Calculations on Ag2FeInO4 [P-3m1] (at 600 K) with r²SCAN+U yield a lattice thermal conductivity κ_L of 6.8 W/(m·K), a lattice thermal conductivity κ_l in the absence of isotopic disorder of 6.8 W/(m·K), a lattice thermal conductivity κ_L for 100 nm grains of 4.9 W/(m·K), a lattice thermal diffusivity (D_lat) of 2.4 mm²/s, a constant-volume volumetric heat capacity ρc_v of 2.88 MJ/(m³ K) and an anharmonic phonon linewidth as a percentage of phonon frequency (weighted by heat capacity) of 6.9.
Calculations on Ag1 Al1 O8 Si3 [P-1, triclinic] (temperature: 300 K) with r²SCAN yield a lattice thermal conductivity κ_L of 1.5 W/(m·K), a lattice thermal conductivity κ_l in the absence of isotopic disorder of 1.5 W/(m·K), a lattice thermal conductivity κ_L for 100 nm grains of 1.5 W/(m·K), a lattice thermal diffusivity (D_lat) of 0.73 mm²/s and a constant-volume volumetric heat capacity ρc_v of 2.03 MJ/(m³ K).
With r²SCAN, we obtain for titanium tin oxide (TiSn7O16) [Immm, orthorhombic] (temperature: 300 K) a lattice thermal conductivity κ_L of 23 W/(m·K), a lattice thermal conductivity κ_l in the absence of isotopic disorder of 24 W/(m·K), a lattice thermal conductivity κ_L for 100 nm grains of 13 W/(m·K), a lattice thermal diffusivity (D_lat) of 9.1 mm²/s, a constant-volume volumetric heat capacity ρc_v of 2.59 MJ/(m³ K) and an anharmonic phonon linewidth as a percentage of phonon frequency (weighted by heat capacity) of 1.0.
With r²SCAN, we obtain for silver zinc aluminum sulfide (AgZn2AlS4) [I-42m, tetragonal] (temperature: 300 K) a lattice thermal conductivity κ_L of 4.3 W/(m·K), a lattice thermal conductivity κ_l in the absence of isotopic disorder of 4.4 W/(m·K), a lattice thermal conductivity κ_L for 100 nm grains of 2.2 W/(m·K), a lattice thermal diffusivity (D_lat) of 2.4 mm²/s, a constant-volume volumetric heat capacity ρc_v of 1.81 MJ/(m³ K) and an anharmonic phonon linewidth as a percentage of phonon frequency (weighted by heat capacity) of 2.0.
With r²SCAN+rVV10, we obtain for AcBr3 [P63/m] (at 300 K) a lattice thermal conductivity κ_L of 1.6 W/(m·K), a lattice thermal conductivity κ_l in the absence of isotopic disorder of 1.6 W/(m·K), a lattice thermal conductivity κ_L for 100 nm grains of 1.3 W/(m·K), a lattice thermal diffusivity (D_lat) of 1.3 mm²/s, a constant-volume volumetric heat capacity ρc_v of 1.22 MJ/(m³ K) and an anharmonic phonon linewidth as a percentage of phonon frequency (weighted by heat capacity) of 1.9.
With r²SCAN, we obtain for iron boride (FeB2) [Pnma, orthorhombic] (temperature: 600 K) a lattice thermal conductivity κ_L of 22 W/(m·K), a lattice thermal conductivity κ_l in the absence of isotopic disorder of 22 W/(m·K), a lattice thermal conductivity κ_L for 100 nm grains of 15 W/(m·K), a lattice thermal diffusivity (D_lat) of 4.2 mm²/s, a constant-volume volumetric heat capacity ρc_v of 5.14 MJ/(m³ K) and an anharmonic phonon linewidth as a percentage of phonon frequency (weighted by heat capacity) of 1.1.
With r²SCAN, we obtain for KV5S8 [Cm] (at 300 K) a lattice thermal conductivity κ_L of 3.8 W/(m·K), a lattice thermal conductivity κ_l in the absence of isotopic disorder of 3.9 W/(m·K), a lattice thermal conductivity κ_L for 100 nm grains of 2.8 W/(m·K), a lattice thermal diffusivity (D_lat) of 1.9 mm²/s, a constant-volume volumetric heat capacity ρc_v of 2.02 MJ/(m³ K) and an anharmonic phonon linewidth as a percentage of phonon frequency (weighted by heat capacity) of 1.5.
With r²SCAN+rVV10, we obtain for Mn2 S6 Te1 [C2/m, monoclinic] (temperature: 600 K) a phonon thermal conductivity along the a axis of 2.6 W/(m·K), a phonon thermal conductivity along b of 7.6 W/(m·K) and a LTC along the c-axis of 2.5 W/(m·K).
With r²SCAN+rVV10, we obtain for Bi1 Cd1 I1 Se2 [C2/m, monoclinic] (temperature: 300 K) a lattice thermal conductivity κ_L of 0.68 W/(m·K), a lattice thermal conductivity κ_l in the absence of isotopic disorder of 0.68 W/(m·K), a lattice thermal conductivity κ_L for 100 nm grains of 0.58 W/(m·K), a lattice thermal diffusivity (D_lat) of 0.49 mm²/s, a constant-volume volumetric heat capacity ρc_v of 1.39 MJ/(m³ K) and an anharmonic phonon linewidth as a percentage of phonon frequency (weighted by heat capacity) of 6.4.
With r²SCAN+rVV10, we obtain for SrMg2BiSb [P3m1] (at 300 K) a phonon thermal conductivity along the a axis of 5.3 W/(m·K), a phonon thermal conductivity along b of 5.3 W/(m·K) and a LTC along the c-axis of 4.2 W/(m·K).
Calculations on Be2 Fe1 O10 Si2 Y2 [P21/c, monoclinic] (temperature: 600 K) with r²SCAN+U yield a phonon thermal conductivity along the a axis of 3.5 W/(m·K), a phonon thermal conductivity along b of 3.4 W/(m·K) and a LTC along the c-axis of 3.7 W/(m·K).
With r²SCAN+rVV10, we obtain for barium indium arsenide (Ba3In2As4) [C2/c, monoclinic] (temperature: 600 K) a lattice thermal conductivity κ_L of 0.61 W/(m·K), a lattice thermal conductivity κ_l in the absence of isotopic disorder of 0.61 W/(m·K), a lattice thermal conductivity κ_L for 100 nm grains of 0.52 W/(m·K), a lattice thermal diffusivity (D_lat) of 0.47 mm²/s, a constant-volume volumetric heat capacity ρc_v of 1.28 MJ/(m³ K) and an anharmonic phonon linewidth as a percentage of phonon frequency (weighted by heat capacity) of 5.0.
Calculations on Ba2LaFeO6 [Fm-3m] (at 600 K) with r²SCAN+U yield a lattice thermal conductivity κ_L of 1.8 W/(m·K), a lattice thermal conductivity κ_l in the absence of isotopic disorder of 1.8 W/(m·K), a lattice thermal conductivity κ_L for 100 nm grains of 1.7 W/(m·K), a lattice thermal diffusivity (D_lat) of 0.68 mm²/s, a constant-volume volumetric heat capacity ρc_v of 2.66 MJ/(m³ K) and an anharmonic phonon linewidth as a percentage of phonon frequency (weighted by heat capacity) of 6.3.
With r²SCAN+U, we obtain for beta-NiUO4 (temperature: 300 K) a lattice thermal conductivity κ_L of 6.8 W/(m·K), a lattice thermal conductivity κ_l in the absence of isotopic disorder of 6.8 W/(m·K), a lattice thermal conductivity κ_L for 100 nm grains of 5.0 W/(m·K), a lattice thermal diffusivity (D_lat) of 2.5 mm²/s, a constant-volume volumetric heat capacity ρc_v of 2.74 MJ/(m³ K) and an anharmonic phonon linewidth as a percentage of phonon frequency (weighted by heat capacity) of 3.2.
With r²SCAN+rVV10, we obtain for potassium rhenium iodide (K2ReI6) [P21/c, monoclinic] (temperature: 300 K) a lattice thermal conductivity κ_L of 0.34 W/(m·K), a lattice thermal conductivity κ_l in the absence of isotopic disorder of 0.35 W/(m·K), a lattice thermal conductivity κ_L for 100 nm grains of 0.30 W/(m·K), a lattice thermal diffusivity (D_lat) of 0.33 mm²/s, a constant-volume volumetric heat capacity ρc_v of 1.06 MJ/(m³ K) and an anharmonic phonon linewidth as a percentage of phonon frequency (weighted by heat capacity) of 6.9.
Calculations on indium aluminum nitride (InAlN2) [I-42d, tetragonal] (temperature: 600 K) with r²SCAN yield a phonon thermal conductivity along the a axis of 23 W/(m·K), a phonon thermal conductivity along b of 23 W/(m·K) and a LTC along the c-axis of 20 W/(m·K).
Calculations on Nd2Pt2O7 [Fd-3m] (at 300 K) with r²SCAN yield a lattice thermal conductivity κ_L of 15 W/(m·K), a lattice thermal conductivity κ_l in the absence of isotopic disorder of 15 W/(m·K), a lattice thermal conductivity κ_L for 100 nm grains of 6.1 W/(m·K), a lattice thermal diffusivity (D_lat) of 6.0 mm²/s, a constant-volume volumetric heat capacity ρc_v of 2.47 MJ/(m³ K) and an anharmonic phonon linewidth as a percentage of phonon frequency (weighted by heat capacity) of 1.4.
With r²SCAN, we obtain for ScSnNbO6 [P42nm] (at 300 K) a phonon thermal conductivity along the a axis of 12 W/(m·K), a phonon thermal conductivity along b of 12 W/(m·K) and a LTC along the c-axis of 12 W/(m·K).
With r²SCAN, we obtain for Ba2SrO3 [Fddd] (at 300 K) a phonon thermal conductivity along the a axis of 2.3 W/(m·K), a phonon thermal conductivity along b of 2.4 W/(m·K) and a LTC along the c-axis of 2.2 W/(m·K).
Calculations on titanium nickel tin antimonide (Ti2Ni2SnSb) [I-42d, tetragonal] (temperature: 600 K) with r²SCAN (remark: metallic, and in good metals electrons carry most of the heat; the lattice part leaves out scattering by electrons, so may be too high) yield a lattice thermal conductivity κ_L of 6.0 W/(m·K), a lattice thermal conductivity κ_l in the absence of isotopic disorder of 6.1 W/(m·K), a lattice thermal conductivity κ_L for 100 nm grains of 4.2 W/(m·K), a lattice thermal diffusivity (D_lat) of 2.5 mm²/s, a constant-volume volumetric heat capacity ρc_v of 2.37 MJ/(m³ K) and an anharmonic phonon linewidth as a percentage of phonon frequency (weighted by heat capacity) of 1.5.
With r²SCAN+U, we obtain for beta-NiB4O7 (temperature: 600 K) a phonon thermal conductivity along the a axis of 14 W/(m·K), a phonon thermal conductivity along b of 15 W/(m·K) and a LTC along the c-axis of 16 W/(m·K).
Calculations on barium yttrium manganese oxide (Ba4YMn3O12) [R-3m, rhombohedral] (temperature: 600 K) with r²SCAN+U yield a phonon thermal conductivity along the a axis of 1.1 W/(m·K), a phonon thermal conductivity along b of 1.1 W/(m·K) and a LTC along the c-axis of 1.4 W/(m·K).
Calculations on Ruddlesden–Popper Ba3Sn2O7 (temperature: 300 K) with r²SCAN yield a phonon thermal conductivity along the a axis of 6.2 W/(m·K), a phonon thermal conductivity along b of 6.2 W/(m·K) and a LTC along the c-axis of 3.4 W/(m·K).
Calculations on AgCuAl2Se4 [I-42m] (at 300 K) with r²SCAN yield a phonon thermal conductivity along the a axis of 2.6 W/(m·K), a phonon thermal conductivity along b of 2.6 W/(m·K) and a LTC along the c-axis of 1.7 W/(m·K).